{"compound": "triclinic Fe-Ni compound Fe4Ni3", "space_group": "P-1, triclinic", "method": "DFT-r2SCAN", "logarithmic derivative of the magnetic moment with respect to volume": 0.52}
{"compound": "Co2GaAl", "space_group": "P4/mmm", "method": "DFT-r2SCAN", "logarithmic derivative of the magnetic moment with respect to volume": 3.14, "bulk modulus B [GPa]": 183}
{"compound": "cubic V-Mn-Ru compound VMnRu2", "space_group": "Fm-3m, cubic", "method": "DFT-r2SCAN", "logarithmic derivative of the magnetic moment with respect to volume": 0.88, "bulk modulus B [GPa]": 238}
{"compound": "trigonal Ta-Mn-Fe-Al compound Ta3Mn7FeAl", "space_group": "P3m1, trigonal", "method": "DFT-r2SCAN", "logarithmic derivative of the magnetic moment with respect to volume": 2.49, "bulk modulus B [GPa]": 132}
{"compound": "Ba2Zn2F9", "space_group": "Pnma", "method": "DFT-r2SCAN", "logarithmic derivative of the magnetic moment with respect to volume": 0.06, "bulk modulus B [GPa]": 64.2}
{"compound": "monoclinic Y-Ag-Al compound Y3AgAl3", "space_group": "C2/m, monoclinic", "method": "DFT-r2SCAN", "logarithmic derivative of the magnetic moment with respect to volume": -0.61, "bulk modulus B [GPa]": 71.1}
{"compound": "tetragonal cerium osmium boride (CeOs4B4)", "space_group": "P4_2/n, tetragonal", "method": "DFT-r2SCAN", "logarithmic derivative of the magnetic moment with respect to volume": 7.90, "bulk modulus B [GPa]": 268}
{"compound": "orthorhombic Y-Co-Al compound Y6CoAl2", "space_group": "Imm2, orthorhombic", "method": "DFT-r2SCAN", "logarithmic derivative of the magnetic moment with respect to volume": 0.60, "bulk modulus B [GPa]": 55.1}